Simulation summary

At the r2SCAN+D3(BJ)-ATM level, GaB5N5As (P1) shows a volume of the conventional unit cell (Z = 1) of 148.8 Å³ and a volume per atom of 12.40 Å³. According to PBEsol, RuFe2Nb9 (C2/m) has a unit-cell volume (Z = 2) of 380.0 Å³ and a volume per atom of 15.83 Å³. According to r2SCAN, GaAgAu2 (P63/mmc) has a unit-cell volume (8 atoms) of 137.9 Å³. According to r2SCAN, ZrCeCa2P4 (P2/m) has a volume of the conventional unit cell (8 atoms) of 183.9 Å³. According to SCAN+rVV10, ScNa2O6Cl (R-3) has a unit-cell volume (hexagonal axes) of 297.6 Å³ and a number of formula units Z of 3. At the vdW-DF2 level, hcp Y shows a unit cell volume (2 atoms) of 67.28 Å³. At the PBEsol level, TaWMoSi6 (Fmm2) shows a conventional cell volume of 492.0 Å³, a number of formula units Z of 4 and a volume per atom of 13.67 Å³. At the r2SCAN level, VNi7 (P-6m2) shows a cell volume V (8 atoms) of 85.02 Å³ and a volume per atom of 10.63 Å³. According to AM05, Hg3SeTe2 (Cm) has a cell volume V of 398.9 Å³ and a number of formula units Z of 2. At the r2SCAN level, GaIn2BP4 (Amm2) shows a cell volume of 327.0 Å³ and a number of formula units Z of 2. At the PET-OMAD-S (machine-learned potential) level, InAl5N6 (P31m) shows a unit cell volume of 134.3 Å³, a number of atoms in the cell of 12 and a volume per atom of 11.19 Å³. At the LDA level, Ag2SrSi2 (I4/mmm) shows a volume of the unit cell (Z = 2) of 190.1 Å³.